Computed values

Crystal  Space group  Method  E_hull [meV per atom]  Atomization energy per atom [eV/atom]  N(EF) [per eV per atom]  Unrenormalized Sommerfeld coefficient γ0 [mJ/(mol K²)]  Crystallographic density Dx [g/cc]  Energy of formation including the spin-orbit interaction [eV/atom]
Hf-Ti-Mo-Cu compound HfTiMoCu  No. 99  r2SCAN meta-GGA  35  5.26  0.86  8.12  9.82  -0.117